crystal; symmetry; case; theory; energy of substitution [eV]
ThTa2O7; C2/m; N substituting for O (site 1 of 7), 1 in 28; PBEsol; 5.1